DFT results

[CHGNet 0.3.0 (machine-learned potential)] WP2 (space group C2/m): conventional cell volume (12 atoms) = 179.0 Å³
[r²SCAN+rVV10] Pb3O2Br2 (space group Pnma): cell volume = 703.4 Å³, number of atoms in the cell = 28
[PBEsol] CoMn2V3 (space group P4/mmm): conventional cell volume (6 atoms) = 68.89 Å³
[r2SCAN] GaNiPdHf (space group F-43m): unit-cell volume = 239.5 Å³, number of atoms in the cell = 16
[PBEsol] ordered Al1.5Ga0.5O3 (space group R3): unit-cell volume (hexagonal axes) = 264.3 Å³, number of atoms in the cell = 30
[HSE06] GaB2As3 (space group Imm2): unit cell volume = 195.0 Å³, number of atoms in the cell = 12, volume per atom = 16.25 Å³
[PBE] TaAlCa2O6 (space group P2_1/c): unit cell volume (Z = 2) = 227.0 Å³, volume per atom = 11.35 Å³
[CHGNet 0.3.0 (machine-learned potential)] LiCuVF6 (space group P312): cell volume = 99.50 Å³, number of atoms in the cell = 9
[PET-MAD-S 1.6 (machine-learned potential)] ordered InGa0.5Al0.5BAs3 (space group Cm): volume of the unit cell (24 atoms) = 504.5 Å³, volume per atom = 21.02 Å³
[MACE-MPA-0 (machine-learned potential)] CrS2 (space group Pa-3): unit cell volume = 190.2 Å³, number of formula units Z = 4
[SevenNet-0 (machine-learned potential)] Zr2AlLiO6 (space group P4/mmm): unit cell volume = 135.8 Å³, number of formula units Z = 1, volume per atom = 13.58 Å³
[OFR2] GaRu3Sc2 (space group Cmmm): volume of the unit cell = 181.4 Å³, number of atoms in the cell = 12
[PBEsol] Cu3PtY3La (space group Pmm2): cell volume V (8 atoms) = 174.1 Å³, volume per atom = 21.77 Å³
[r2SCAN] Nb2PmCs3O8 (space group P-3m1): cell volume (Z = 1) = 296.4 Å³, volume per atom = 21.17 Å³
[r2SCAN] Hg2Mg2CsAs3 (space group Pmmm): volume of the unit cell (8 atoms) = 219.4 Å³, volume per atom = 27.42 Å³
[vdW-DF3-opt1] PbGe2 (space group Imm2): volume of the conventional unit cell (Z = 4) = 337.9 Å³, volume per atom = 28.16 Å³